formula & space group & functional & Curie temperature [K] & mean-field ordering temperature [K] & Curie–Weiss temperature [K] & magnon energy bandwidth [meV] \\
\hline
triclinic CsCoFe2Cl8 & P-1 & DFT-r2SCAN & 105 & 194 & -136 & 47 \\